First-principles data

Ag2PdCl4 [Pbca] by r2SCAN+rVV10 → conventional cell volume (28 atoms) 626.4 Å³, volume per atom 22.37 Å³
NaCdZnF6 [P42nm] by r2SCAN → cell volume (18 atoms) 239.0 Å³, volume per atom 13.28 Å³
spinel MnV2O4 by r2SCAN → cell volume (56 atoms) 608.2 Å³
Ru8B3 [P63/mmc] by r2SCAN → volume of the conventional unit cell 261.6 Å³, number of formula units Z 2
Ru2GaGe [Fm-3m] by r2SCAN → volume of the unit cell (Z = 4) 215.7 Å³
BaPbCdF6 [P3m1] by r2SCAN+U → cell volume V 150.0 Å³, number of formula units Z 1, volume per atom 16.67 Å³
BaLa2O2 [I4/mmm] by HSE06 → volume of the conventional unit cell (10 atoms) 346.7 Å³
MoPt3 [Pmmm] by PBEsol → volume of the unit cell (4 atoms) 59.74 Å³
Pd(IO3)2 [Pbca] by PBE → volume of the conventional unit cell (Z = 4) 628.9 Å³
Y3Au2Ag3 [P-62m] by PBEsol → unit-cell volume (Z = 1) 174.8 Å³, volume per atom 21.85 Å³
MgCd2S3 [Imm2] by PBEsol → volume of the unit cell 287.9 Å³, number of atoms in the cell 12, volume per atom 23.99 Å³
Cs2LaBiSe4 [P2/m] by PBEsol → volume of the conventional unit cell (Z = 1) 271.9 Å³
Li3Al2GaS6 [C2] by PBE+D3(BJ) → unit cell volume (24 atoms) 444.0 Å³
Cs3Pm2DySe6 [C2/m] by r2SCAN+rVV10 → volume of the unit cell (24 atoms) 793.0 Å³
CaAg2Ga3 [P6/mmm] by LDA → unit cell volume 108.7 Å³, number of atoms in the cell 6
Sr2Cu2ZrSe5 [C2/m] by PBEsol → volume of the unit cell (20 atoms) 448.3 Å³, volume per atom 22.41 Å³
Cd2AsCl [P3m1] by PET-MAD-S 1.6 (machine-learned potential) → conventional cell volume (Z = 1) 117.5 Å³
CdTe [Cmc21] by PET-OMAD-S (machine-learned potential) → conventional cell volume (Z = 4) 274.2 Å³, volume per atom 34.27 Å³
Nb5Si3C [P63/mcm] by r2SCAN → unit-cell volume (18 atoms) 264.4 Å³
SnSi3 [P-4m2] by vdW-DF-cx → cell volume V 95.62 Å³, number of formula units Z 1
LaIrGe [I41md] by PET-OMat-S (machine-learned potential) → cell volume V (12 atoms) 276.9 Å³
In4Al2Sb2PN3 [Pm] by PBEsol → unit cell volume (12 atoms) 244.1 Å³, volume per atom 20.34 Å³
K2CdSiS4 [I-42m] by SCAN → cell volume (Z = 2) 382.3 Å³
Cs2KMoBr6 [Fm-3m] by BEEF-vdW → unit-cell volume 1592 Å³, number of formula units Z 4